sinhalite (MgAlBO4) / r2SCAN / share of the strongest infrared line between 770 and 1250 cm⁻¹ in the strength of all: 16 % / strength of the strongest infrared line between 770 and 1250 cm⁻¹: 858 km/mol per formula unit / strength per volume of all the infrared lines between 770 and 1250 cm⁻¹: 38.47 km/mol per Å³